DFT results

[PBEsol] Ba1 Co1 O2 (space group P3_121): unit cell volume = 191.3 Å³, number of formula units Z = 3
[HSE06+D3] Pt1 S2 (space group P-3m1): volume of the unit cell (3 atoms) = 51.15 Å³, volume per atom = 17.05 Å³
[PBE0] Ba31 Br1 H1 O31 (space group P1): unit cell volume (64 atoms) = 1370 Å³
[HSE06] Ga2B2AsP3 (space group Pm): conventional cell volume = 128.8 Å³, number of atoms in the cell = 8, volume per atom = 16.10 Å³
[rev-vdW-DF2] Pt1 Re1 Se4 (space group P3m1): unit cell volume = 129.5 Å³, number of formula units Z = 1, volume per atom = 21.59 Å³
[SevenNet-l3i5 (machine-learned potential)] Bi1 La1 Rb2 S4 (space group P2/m): unit cell volume = 242.0 Å³, number of formula units Z = 1
[PBEsol] Ru3Ni (space group Pmm2): volume of the conventional unit cell (Z = 1) = 50.73 Å³
[r2SCAN+rVV10] Li2Te2O5 (space group P21/c): unit cell volume (36 atoms) = 486.4 Å³
[PBEsol] Hf1 Nb1 O4 (space group R-3m): unit cell volume (hexagonal axes, Z = 3) = 185.9 Å³, volume per atom = 10.33 Å³
[PBEsol] Ge6 Nb1 Ta2 (space group C222): unit cell volume (18 atoms) = 285.1 Å³, volume per atom = 15.84 Å³
[LDA] Ag1 Hf1 Zn1 (space group P-6m2): conventional cell volume (3 atoms) = 49.14 Å³, volume per atom = 16.38 Å³
[SCAN] Ga1 Ge1 Ir1 (space group F-43m): cell volume V = 199.3 Å³, number of atoms in the cell = 12, volume per atom = 16.61 Å³
[r2SCAN] Ba1 O6 Sb2 (space group Pbam): unit cell volume (Z = 2) = 246.0 Å³
[PBE] Mo1 N2 W1 (space group P4/mmm): cell volume = 41.09 Å³, number of atoms in the cell = 4
[PBEsol] InAsO4 (space group Cmmm): unit-cell volume (Z = 2) = 133.8 Å³
[r2SCAN] KCN (space group Pmmn): volume of the unit cell = 137.9 Å³, number of atoms in the cell = 6
[HSE06] InFeB2O6 (space group R-3) (remark: not the ground state): conventional cell volume (hexagonal axes) = 291.2 Å³, number of atoms in the cell = 30
[BEEF-vdW] Cu8 Ir1 (space group I4/mmm): cell volume V = 226.7 Å³, number of formula units Z = 2, volume per atom = 12.59 Å³
[r2SCAN] Cs2PdNp3O12 (space group R-3m): unit cell volume (hexagonal axes, 54 atoms) = 939.6 Å³, volume per atom = 17.40 Å³
[PBEsol] Cs1 H1 Se1 (space group Ama2): unit cell volume = 376.3 Å³, number of formula units Z = 4
[r2SCAN] Al3 As1 In1 P1 Sb2 (space group Cm): volume of the conventional unit cell = 426.6 Å³, number of formula units Z = 2, volume per atom = 26.66 Å³
[PET-OMat-S (machine-learned potential)] Ba1 O2 Sn1 (space group P4mm): cell volume = 77.79 Å³, number of atoms in the cell = 4
[rVV10] Pb1 S2 Sb2 Te2 (space group R-3m): volume of the conventional unit cell (hexagonal axes) = 629.9 Å³, number of atoms in the cell = 21, volume per atom = 30.00 Å³
[HSE06] beta-Cu2HgI4: volume of the unit cell (14 atoms) = 481.5 Å³
[PBEsol] Ca1 Mg2 Te3 (space group C2/m): unit-cell volume (Z = 2) = 329.9 Å³
[r2SCAN+rVV10] TaFeP (space group Pnma): conventional cell volume (Z = 4) = 148.2 Å³
[HSE06+D3] Hf1 P2 Sr1 (space group R-3m): conventional cell volume (hexagonal axes, 12 atoms) = 259.3 Å³, volume per atom = 21.61 Å³
[r2SCAN] Mn1 Pt2 Sc1 (space group P4/mmm): cell volume V = 63.72 Å³, number of formula units Z = 1
[LDA] Ge2Sb2Te5 (space group Cm): volume of the unit cell = 529.3 Å³, number of formula units Z = 2
[PET-OMat-S+D3(BJ) (machine-learned potential)] Al1 In3 N6 Sc2 (space group P2/m): unit-cell volume (Z = 1) = 138.5 Å³, volume per atom = 11.54 Å³
[r2SCAN] B4 Pb2 Zr3 (space group P-6m2): conventional cell volume (9 atoms) = 138.9 Å³
[r2SCAN+rVV10] As4 Ba2 In2 Mg1 (space group C2/m): unit-cell volume (Z = 2) = 495.4 Å³